| crystal | space group | method | ΔSO [eV] | spin-orbit-induced spin splitting in the valence band [meV] | valence-band spin-splitting constant [eV Å] | conduction-band spin splitting [meV] | spin-splitting coefficient α for conduction electrons [eV Å] |
|---|---|---|---|---|---|---|---|
| CuGa2AsTe2 | I-4m2 | r2SCAN + spin-orbit coupling | 0.46 | 2 | 0.44 | 0.00 | 0.17 |
| orthorhombic YAlO3 | - | r2SCAN + spin-orbit coupling | 0.065 | 0.00 | 0.00 | 0.00 | 0.00 |